Simulation summary

At the r²SCAN+U and HSE06 level, Ni2Fe3P6TeO24 [R3] shows a highest thickness-shear piezoelectric coupling K² of 0.6 %, a highest e_31,f under substrate clamping of 0.27 C/m² and a maximum energy harvesting figure of merit of 0.84 GPa.